Computed values

We ran r2SCAN+U on PaV(PO4)2 (P-3m1) and found that its mean atomic volume is 13 Å^3/atom.

When MnAl2 (Cmcm) is calculated with r²SCAN, the stiffness coefficient c44 is 89.3 GPa, the stiffness coefficient c55 is 109 GPa and the stiffness coefficient c66 is 97.4 GPa.

When CsVTe2 (C2/c) is calculated with r²SCAN, the calculated Eg (direct) is 0.21 eV.

We ran r²SCAN on Sn6PdSr2 (P-3m1) and found that its D(EF) is 0.37 per eV per atom.

We ran r²SCAN on CdHf2 (I4/mmm) and found that its L* (CIELAB colour) is 78, its a* (CIELAB colour) is 3, its CIE 1976 b* coordinate is 2 and its CIELAB chroma is 4.

When Pd3Pt4Al2 (C2/m) is calculated with r²SCAN, the L* (CIELAB colour) is 84, the a* (CIELAB colour) is -1, the CIE 1976 b* coordinate is 4 and the CIELAB chroma is 4.

We ran HSE on Hf2GeN4 (I-42d) (-2.4% uniaxial strain along [001]) and found that its mean atomic volume is 13 Å^3/atom.

When GaCu4Ca2Si3 (P-4m2) is calculated with r²SCAN, the plasma energy ħω_p is 5.95 eV, the vF,rms is 7.85 ×10⁵ m/s, the figure of merit ρ0λ is 11.2 ×10⁻¹⁶ Ω m², the min. plasma freq. is 5.62 eV, the plasma frequency along the direction where it is highest is 6.11 eV and the electrical resistivity times electron mean free path (ρ·λ) for transport along the best axis is 10.2 ×10⁻¹⁶ Ω m².

When MnFr2Po2 (Ibam) is calculated with r2SCAN+rVV10, the unsigned on-site spin magnetic moment (Mn, w/ SOC) is 4.39 μ_B.

When TiMg3SrN4 (Cm) is calculated with r²SCAN, the electron DOS effective mass is 4.0 mₑ, the effective density of states in the conduction band at room temperature is 2e+20 cm⁻³, the energy of the next conduction band above the lowest one is 0.36 eV, the hole mass is 1.6 mₑ, the valence-band density-of-states effective mass is 3.3 mₑ and the effective density of states at the valence band edge at room temperature is 1.5e+20 cm⁻³.

When Ce2PbAt2 (P-3m1) is calculated with HSE, the calculated band gap is 0.5 eV.

We ran r2SCAN+rVV10 on the (211) face of PaB12 (Fm-3m) and found that its surface formation energy is 3.4 J m-2.